Computed values

According to HSE, PuHICl (space group R3m) has a theoretical E_gap of 2.98 eV. According to HSE12s+SOC, Pd₂NiIn₄ (space group R-3m) (on the lattice of Pd2NiSn4) has a theoretical E_gap of 0.00 eV.